WCu8 (I4/mmm) by PBEsol -> conventional cell volume 215.5 Å³, number of atoms in the cell 18
ZnNi$_{4}$Ti$_{3}$ (R-3m) by r2SCAN -> conventional cell volume (hexagonal axes) 309.8 Å³, number of formula units Z 3
TaPb$_{2}$LaO$_{6}$ (Amm2) by r2SCAN+rVV10 -> unit-cell volume (Z = 2) 347.6 Å³
AlGeTe$_{3}$ (P-31m) by r2SCAN+D3(BJ) -> conventional cell volume (10 atoms) 297.4 Å³, volume per atom 29.74 Å³
ZrPbSr$_{2}$O$_{6}$ (Fm-3m) by PBE -> cell volume V (Z = 4) 606.2 Å³
cadmium diarsenide (Pna2$_{1}$) by PET-OMAD-S+D3(BJ) (machine-learned potential) -> volume of the conventional unit cell 312.5 Å³, number of formula units Z 4
scandium oxide (Pbcn) by PBEsol -> cell volume V 222.7 Å³, number of atoms in the cell 20, volume per atom 11.13 Å³
h-Al$_{2}$Ti by MACE-MPA-0 (machine-learned potential) -> unit-cell volume (Z = 4) 189.1 Å³, volume per atom 15.76 Å³
SrAgAsO4 (Cmcm) by Hartree-Fock -> unit cell volume (Z = 4) 448.5 Å³
silicon-II by WC -> unit cell volume 60.92 Å³, number of atoms in the cell 4, volume per atom 15.23 Å³
Zn$_{2}$Fe$_{2}$LaC (P4/mmm) by r2SCAN -> unit-cell volume 91.24 Å³, number of atoms in the cell 6
zirconium disulfide (P6$_{3}$mc) by rev-vdW-DF2 -> cell volume (6 atoms) 136.9 Å³
W$_{3}$TiO$_{8}$ (P1) by r2SCAN -> conventional cell volume (Z = 1) 131.5 Å³
In$_{4}$Pb$_{3}$O$_{12}$ (P-1) by r2SCAN+rVV10 -> volume of the unit cell (38 atoms) 489.4 Å³, volume per atom 12.88 Å³
CsCl-type RuSi (Pm-3m) by PBEsol -> volume of the conventional unit cell 24.76 Å³, number of atoms in the cell 2
barium superoxide (P-1) by PBE0 -> unit cell volume (10 atoms) 177.7 Å³